Computed values

Crystal, Symmetry, System, Method, Result
Ba2(C3O3N3)(OCN), P-1, at T = 300 K, r2SCAN, b-axis lattice thermal conductivity of a single 100 nm grain 1.0 W/m-K
weberite Na2CuGaF7, -, -, r2SCAN+U, distance to the convex hull 6 meV/atom; ρ 3.85 g cm⁻³